First-principles data

- Nb₅Te₄ (I4/m), (110) surface, 7.3 Å film: SOGGA (remark: doubtful: it includes the strain energy of another functional's geometry) γ_surf 0.6 J/m^2
- Ba₄IrCuZn₂ (P6̄m2), (112̄0) surface, 8.9 Å film: DFT (PBEsol) γ_surf 0.6 J/m^2
- S (sulphur) (R3̄), (134̄1) surface: r2SCAN+rVV10 γ_surf 0.2 J/m^2
- SrYF₅ (C2/c), (110) surface: r2SCAN meta-GGA γ_surf 0.6 J/m^2